CuGeO3 (C2/m) | EV93 (remark: not the ground state) | total spin moment: 1.0 μB/formula unit
Li2ThAs2 (P-3m1) | HSE06+D3 | net magnetic moment: 0.00 μB per formula unit
RuMn2Al3 (P4/mmm) | r2SCAN+SOC (remark: another spin order may be lower) | net magnetic moment: 5.67 μB/formula unit
YInTeSe (R3m) | HSE06+D3 | total magnetic moment: 0.00 μB/formula unit
AuVTe2 (P-3m1) | PBE (remark: not the ground state) | magnetic moment per formula unit: 0.00 μB
Gd3TiBi5 (P63/mcm) | r2SCAN+rVV10 (remark: the magnetic order is undecided) | total magnetic moment: 7.08 μB per formula unit
NbMn2 (P63/mmc) | PBE (remark: other calculations of this phase find no net moment) | M_tot per f.u.: 0.68 μB
C2H8Cl2N4NiS2 (Cc) | r2SCAN+rVV10 | net magnetic moment: 2.00 μB per formula unit
Ga4SbSi3P3N12 (P-43n) | r2SCAN | total magnetic moment: 0.00 μB/formula unit
K4Cu4Fe3S8 (I222) | r2SCAN | magnetic moment per formula unit: 4.00 μB
NaLiCuW2O8 (P1) | PBE (remark: another spin order may be lower) | total magnetic moment: 1.00 μB/formula unit
CaAlO(BO3) (Ccc2) | r2SCAN | magnetic moment per formula unit: 0.00 μB
Zr3Ga3C (Fd-3m) | r2SCAN | net magnetisation: 0.00 μB per formula unit
NiPd3S4 (P42/m) | r2SCAN | total spin moment: 0.00 μB/formula unit
YFe2Co3 (Cmmm) | r2SCAN | net moment: 9.97 μB/formula unit
Na23Ba6B30 (P4mm) | r2SCAN (remark: the magnetic order is undecided) | total spin moment per formula unit: 0.72 μB